Calculated properties

With GGA-PBEsol, we obtain for the Nb-Ta-Mo compound NbTaMo (I4mm) a volume of the unit cell (6 atoms) of 100.3 Å³.
With SCAN+rVV10, we obtain for La3Te2S (P-3m1) a unit cell volume of 184.3 Å³ and a number of formula units Z of 1.
With SevenNet-0 (machine-learned potential), we obtain for the barium zinc titanium selenide BaZnTiSe4 (P4/nbm) a cell volume (14 atoms) of 423.3 Å³.
Calculations on Cs2WBr3I3 (R3m) with GGA-PBEsol yield a volume of the unit cell (hexagonal axes) of 989.9 Å³ and a number of atoms in the cell of 27.